First-principles data

Task: estimate the GGA-PBEsol result for Ca3BPO3 (space group P63/mmc, hexagonal).
Answer: ΔH_f -2.42 eV atom⁻¹

Task: estimate the BEEF-vdW result for CdSnSe2 (space group P4/mmm, tetragonal).
Answer: ΔH_f -0.46 eV atom⁻¹

Task: estimate the r²SCAN result for AgIn2AsTe2 (space group I-4m2, tetragonal).
Answer: ΔH_f -0.37 eV atom⁻¹

Task: estimate the r2SCAN+rVV10 result for La6NiSb2 (space group P-62m, hexagonal).
Answer: ΔH_f -0.76 eV atom⁻¹

Q: What does r2SCAN+rVV10 give for LaHfSbO6 (space group P2/c, monoclinic)?
A: The ΔH_f is -3.04 eV atom⁻¹.

Task: estimate the r2SCAN+rVV10 result for LiBa2PaS5 (space group Cmc21, orthorhombic).
Answer: ΔH_f -2.08 eV atom⁻¹

Task: estimate the r2SCAN+rVV10 result for FrNa2SbS4 (space group I-42m, tetragonal).
Answer: ΔH_f -0.98 eV atom⁻¹

Task: estimate the GGA-PBEsol result for Nb4V3Mn11 (space group P-3m1, trigonal).
Answer: ΔH_f -0.10 eV atom⁻¹

Q: What does r²SCAN give for Ca4S3 (space group R-3m, rhombohedral)?
A: The ΔH_f is -2.09 eV atom⁻¹.

Task: estimate the r²SCAN result for Ti4Sn2N (space group I4/mmm, tetragonal).
Answer: ΔH_f -0.81 eV atom⁻¹

Q: What does r²SCAN give for CsIrTeO6 (space group Imma)?
A: The ΔH_f is -1.19 eV atom⁻¹.

Task: estimate the HSE result for TiNi5P (space group P4/mmm).
Answer: ΔH_f -0.48 eV atom⁻¹